Simulation summary

NaAlGe2O6 [R3] was studied in r2SCAN, where its density equals 5.08 g/cm³, its energy above competing phases equals 99 meV/atom and its cohesive energy equals 5.10 eV/atom.
Within r2SCAN+rVV10, Na2CdCl4 [Pbam] is found to have an energy of formation of -1.8 eV/atom.
ordered Sn0.75Ge0.25O2 [C2/m] was studied in r2SCAN, where its calculated smallest direct gap equals 1.275 eV.
Li3Ba2TaN4 [C2/c] was studied in r2SCAN, where its density equals 5.73 g/cm³, its energy above competing phases equals -24 meV/atom and its cohesive energy equals 4.62 eV/atom.
Within r2SCAN, LuMnB2 [Pnma] is found to have a density of 9.06 g/cm³ and a states at Fermi level of 0.28 per eV per atom.
BiBr3 [Cmcm] was studied in r2SCAN+D4, where its density equals 6.19 g/cm³ and its energy above competing phases equals 38 meV/atom. In the lab, BiBr3 (P21/c) shows a density of 5720 kg/m³, or 5.72 g/cm³ (298 K).
Tl5S2I [I4/mcm] was studied in r2SCAN, where its density equals 7.86 g/cm³, its energy above competing phases equals 26 meV/atom and its cohesive energy equals 2.69 eV/atom.
Within r2SCAN, BaThS5 [Pmmm] is found to have an energy of formation of -1.6 eV/atom.
cuprite (Cu2O) (+1.5% biaxial strain in the (001) plane) was studied in PET-OMat-S (machine-learned potential), where its energy relative to the unstrained cell equals -0.419 meV/atom and its mean in-plane stress, positive in tension equals -0.229 GPa.
Within LDA, Cd2AsCl [R3m] is found to have a lowest optical phonon at the zone centre (negative if imaginary) of 27.18 cm⁻¹.
Within LDA, a sheet of In3GaTe2Se2 [Cm] (1 layer) is found to have a cleavage energy of 0.2 J/m2.
Within r2SCAN, Li4ZnWN4 [Pmmn] is found to have a net moment of 0.0 μB/atom.
Within r2SCAN, of the electrons alone, KNi2S3 [R-3m] is found to have a refractive index of 3.206.
Within r2SCANh, Ga2O [P-3m1] is found to have a net moment of 0.0 μB/atom.
Within r2SCAN+rVV10, Ti2O3F [Pnnm] is found to have a net moment of 0.0 μB/atom.
Within r2SCAN, Y3GaN [Pm-3m] is found to have a net moment of 0.0 μB/atom.